First-principles data

According to DFT-PBEsol, Co2Cu2NiAg in Amm2 (1 + 1 superlattice) has a mean distance from Cu to its 12 nearest neighbours of 2.550 Å.
At the DFT-PBEsol level, Zr3CuAu2Ga3Sn3 in No. 2 shows a mean distance from Cu to its 12 nearest neighbours of 2.945 Å.